Simulation summary

BaSrAs6 (Cm) by r2SCAN+rVV10 → single-crystal elastic constant C46 2.1 GPa